DFT results

monoclinic LiYSiO4 [P21/c, no. 14] by DFT-r2SCAN => density 3.76 g/cm³, energy above competing phases -8 meV/atom, cohesive energy 6.36 eV/atom
monoclinic intermetallic TiTa6Ru2 [C2/m, no. 12] by DFT-r2SCAN => colour CIELAB (L*) 82, colour CIELAB (a*) -2, colour CIELAB (b*) 2, colour CIELAB (C*) 2
monoclinic AsSCl [P21/c, no. 14] by r2SCAN + spin-orbit coupling => valence spin splitting 0.00 meV, valence spin splitting coefficient α 0.00 eV Å, conduction spin splitting 0.00 meV, conduction spin splitting coefficient α 0.00 eV Å
Sc6AuZn3 [P21/m] by DFT-r2SCAN => nearest neighbours (Sc–Au) 2.68 Å, nearest neighbours (Sc–Zn) 2.69 Å, nearest neighbours (Sc–Sc) 2.98 Å
orthorhombic BaSr2Mn4Hg2As4 [Cmmm, no. 65] by DFT-r2SCAN (remark: with spin-orbit coupling) => energy above competing phases 47 meV/atom
Ba2AgAu4Ga3 [P-4m2] by DFT-r2SCAN => electrons per atom (filled shells, Ba 5p) 6.0, band centre from the Fermi level (filled shells, Ba 5p) -13.71 eV, electrons per atom (filled shells, Ag 4d) 9.9, band centre from the Fermi level (filled shells, Ag 4d) -4.75 eV, electrons per atom (filled shells, Au 5d) 9.7, band centre from the Fermi level (filled shells, Au 5d) -4.83 eV
tetragonal lanthanum cobalt nitride (La2CoN2) [I4/mmm, no. 139] by DFT-r2SCAN => states at the Fermi level per eV per atom of its element (La 5d) 0.36, states at the Fermi level per eV per atom of its element (La 4f) 0.056, states at the Fermi level per eV per atom of its element (Co 3d) 0.65, states at the Fermi level per eV per atom of its element (N 2p) 0.058
monoclinic CsH2PO4 [P21, no. 4] by DFT-r2SCAN => energy above hull 0.0 meV/atom, cohesive energy 4.48 eV/atom, density 3.25 g/cm³; vs measured: CsH2PO4 (monoclinic, P21/m): density 3.2 g/cm³
tetragonal intermetallic Ti4VRh3 [I4/mmm, no. 139] by DFT-r2SCAN => volume 14.6 Å³/atom
Cr6GaSi [Pm-3] by DFT-r2SCAN => states at the Fermi level per eV per atom of its element (Cr 3d) 0.48, states at the Fermi level per eV per atom of its element (Ga 4s) 0.012, states at the Fermi level per eV per atom of its element (Ga 4p) 0.10, states at the Fermi level per eV per atom of its element (Si 3p) 0.10
rhombohedral Li16Ta2ON8 [R-3, no. 148] by DFT-HSE06 => electronic permittivity 4.20, refractive index 2.05, birefringence 0.015, reflectance below the gap 0.118, electronic polarisability 31.7 Å³ per formula unit
Y2AlCo3 [R-3m] by PBEsol+DMFT => largest lasting moment of a d shell in the paramagnet 0.234 μB, largest instantaneous moment of a d shell 1.437 μB, mass enhancement of the quasiparticles 1.423